Simulation summary

In<sub>2</sub>TeS<sub>2</sub> (Cmc2<sub>1</sub>) was studied in r2SCAN+rVV10, where its mass density equals 4.76 g cm⁻³, its energy above the lowest-energy combination of other phases equals 53 meV atom⁻¹ and its cohesive energy (E<sub>coh</sub>) equals 3.39 eV atom⁻¹.